Computed values

At the r2SCAN+rVV10 level, a film of AlGaN2 (100) (Pmc21) [wurtzite (11-20)] on calcium tungstate (001) (I41/a) shows an interface separation energy of 2.38 J/m2, a shortest interfacial contact distance of 1.82 Å and a potential step due to the interface dipole of -0.16 eV. At the r2SCAN+rVV10 level, a film of beryllium oxide (10-10) (P63mc) on TcP3 (100) (Pnma) shows an interface separation energy of 0.616 J/m2, a shortest interfacial contact distance of 1.85 Å and a potential step due to the interface dipole of -0.930 eV. At the r2SCAN+rVV10 level, a film of rubidium selenide (111) (Fm-3m) on tantalum(V) nitride (110) (Cmcm) shows an interface separation energy of 0.538 J/m2, a shortest interfacial contact distance of 2.81 Å and a potential step due to the interface dipole of -2.74 eV. At the r2SCAN+rVV10 level, a film of Si2CN4 (100) (Aea2) on germanium telluride (11-20) (R3m), fit 2 shows an interface separation energy of 0.663 J/m2, a shortest interfacial contact distance of 1.92 Å and a potential step due to the interface dipole of 0.820 eV. According to r2SCAN+rVV10, a film of niobium nitride (100) (Fm-3m) on TaMoN (001) (P4/nmm) has an interface separation energy of 3.37 J/m2, a shortest interfacial contact distance of 2.25 Å and a contact potential V_c of 0.507 eV. At the r2SCAN+rVV10 level, a film of titanium nitride (100) (Fm-3m) on praseodymium(III) oxide (100) (Ia-3) (remark: this method failed a lab check: work of separation) shows an interface separation energy of 0.940 J/m2. According to r2SCAN+rVV10, Ia-3 Y2O3(110) on F-43m CdSe(110) has an interface separation energy of 0.648 J/m2, a shortest interfacial contact distance of 2.20 Å and a potential step due to the interface dipole of -1.47 eV. According to r2SCAN+rVV10, I4/mmm Bi2O2Te(101) on P2/c LuTaO4(010) has an interface separation energy of 0.31 J/m2 and a shortest interfacial contact distance of 2.85 Å. At the r2SCAN+rVV10 level, a film of calcium chromate (101) (I41/amd) on molybdenum diselenide (0001) (P63/mmc) shows an interface separation energy of 0.333 J/m2, a shortest interfacial contact distance of 3.03 Å and a potential step due to the interface dipole of -0.191 eV. According to r2SCAN+rVV10, a film of zinc sulfide (100) (F-43m) on K3OI (100) (Pm-3m) has an interface separation energy of 1.73 J/m2, a shortest interfacial contact distance of 1.89 Å and a potential step due to the interface dipole of 3.16 eV. According to r2SCAN+rVV10, Fm-3m SrF2(111) on Fdd2 Ag2O3(010), fit 2 has an interface separation energy of 0.796 J/m2, a shortest interfacial contact distance of 2.02 Å and a potential step due to the interface dipole of -0.456 eV. At the r2SCAN+rVV10 level, a film of palladium (111) (Fm-3m) on scandium chloride (0001) (R-3) (remark: this method failed a lab check: work of separation) shows an interface separation energy of 0.484 J/m2. According to r2SCAN+rVV10, Pm-3m VTc(110) on Pm-3m ErMg(110) has an interface separation energy of 3.32 J/m2, a shortest interfacial contact distance of 2.69 Å and a contact potential V_c of 0.870 eV. At the r2SCAN+rVV10 level, a film of aluminum (111) (Fm-3m) on cesium oxide (0001) (R-3m) (remark: this method failed a lab check: work of separation) shows an interface separation energy of 0.42 J/m2. At the r2SCAN+rVV10 level, a film of strontium sulfide (100) (Fm-3m) on barium magnesium niobate (01-11) (P-3m1) shows an interface separation energy of 1.82 J/m2, a shortest interfacial contact distance of 2.49 Å and a potential step due to the interface dipole of -0.03 eV. At the r2SCAN+rVV10 level, a film of platinum (100) (Fm-3m) on zinc aluminum telluride (100) (I-4) (remark: this method failed a lab check: work of separation) shows an interface separation energy of 2.48 J/m2.